Computed values

Task: estimate the r2SCAN result for WTaB [Cmcm, no. 63].
Answer: partial DOS of Ta 5d states at E_F per eV and Ta atom 0.37, partial DOS of W 5d states at E_F per eV and W atom 0.40 and partial DOS of B 2p states at E_F per eV and B atom 0.062